First-principles data

We ran r2SCAN on MoO3 (P63/m) (remark: with a line 87% as strong at 217 cm⁻¹) and found that its Raman shift of the strongest line from 120 to 400 cm⁻¹ is 253 1/cm.